Simulation summary

When Tb2MgNi2 [P4/mbm, tetragonal] is calculated with r²SCAN+rVV10, the volume of the unit cell is 197.8 Å³ and the number of formula units Z is 2. We ran DFT (LDA) on Ir7Sn [Fm-3m, cubic] and found that its volume of the unit cell is 463.6 Å³ and its number of formula units Z is 4. When Ca3Ni3Zn8 [Immm] is calculated with DFT (r2SCAN), the volume of the unit cell (28 atoms) is 475.4 Å³. We ran PBE0 on Au2ZnSiSe2Te2 [C2, monoclinic] and found that its volume of the unit cell is 428.5 Å³ and its number of formula units Z is 2. We ran DFT (r2SCAN) on Ni3Sb [I4/mmm] and found that its volume of the unit cell is 201.3 Å³ and its number of atoms in the cell is 16. When PtSeTe [P3m1, trigonal] is calculated with PBE+D3(BJ), the volume of the unit cell (3 atoms) is 65.22 Å³. When Mg14AlCr3O6(CO3)14 [R3, rhombohedral] is calculated with DFT (r2SCAN), the volume of the unit cell (hexagonal axes, 240 atoms) is 2256 Å³ and the volume per atom is 9.400 Å³. When corundum divanadium trioxide [R-3c, rhombohedral] is calculated with DFT (PBEsol), the volume of the unit cell (hexagonal axes, Z = 6) is 280.9 Å³. When HNiO2 [Cmcm, orthorhombic] is calculated with PET-OMat-S (machine-learned potential), the volume of the unit cell is 132.9 Å³, the number of atoms in the cell is 16 and the volume per atom is 8.308 Å³. We ran DFT (r2SCAN) on Ta6FeSb2 [P-62m, hexagonal] and found that its volume of the unit cell (Z = 1) is 161.1 Å³. We ran vdW-DF3-opt1 on NaSr2NSe [P4/mmm] and found that its volume of the unit cell (Z = 1) is 117.1 Å³ and its volume per atom is 23.43 Å³. We ran rVV10+U on Rb2ZrBr6 [Fm-3m, cubic] and found that its volume of the unit cell is 1199 Å³ and its number of formula units Z is 4. When TaNb2N3 [P-6m2, hexagonal] is calculated with DFT (PBE), the volume of the unit cell is 65.62 Å³, the number of atoms in the cell is 6 and the volume per atom is 10.94 Å³. We ran DFT (PBEsol) on Sr2TiTaO6 [P4/mmm, tetragonal] and found that its volume of the unit cell is 124.9 Å³ and its number of atoms in the cell is 10. We ran SevenNet-0 (machine-learned potential) on NbCoCu4 [F-43m, cubic] and found that its volume of the unit cell is 302.0 Å³ and its number of atoms in the cell is 24. When BaNiSn3 [I4mm, tetragonal] is calculated with vdW-DF-cx, the volume of the unit cell (10 atoms) is 250.0 Å³ and the volume per atom is 25.00 Å³. We ran DFT (PBEsol) on PbSnS2 [P4/mmm, tetragonal] and found that its volume of the unit cell (4 atoms) is 99.02 Å³. When RhSn2 [I4/mcm, tetragonal] is calculated with HISS, the volume of the unit cell (12 atoms) is 229.4 Å³. We ran AM05+U on Gd3ScO [Pm-3m, cubic] (remark: not the ground state) and found that its volume of the unit cell is 115.3 Å³ and its number of atoms in the cell is 5. We ran HSE06+D3 on ditantalum pentoxide (Ta2O5) [P-1, triclinic] (remark: doubtful: a label or description may not fit the structure that was computed) and found that its volume of the unit cell (Z = 1) is 95.73 Å³ and its volume per atom is 13.68 Å³. We ran DFT (r2SCAN) on Na2InBiI6 [R3, rhombohedral] and found that its volume of the unit cell (hexagonal axes) is 1257 Å³ and its number of atoms in the cell is 30. When ZrGa2Al [I4/mmm, tetragonal] is calculated with DFT (r2SCAN), the volume of the unit cell is 272.8 Å³ and the number of formula units Z is 4. When RhPt3Pd3 [R-3, rhombohedral] is calculated with DFT (PBEsol), the volume of the unit cell (hexagonal axes) is 612.5 Å³ and the number of formula units Z is 6. When ordered Sr0.5Ca0.5F2 [I4_1/amd, tetragonal] is calculated with DFT (r2SCAN), the volume of the unit cell (24 atoms) is 354.7 Å³.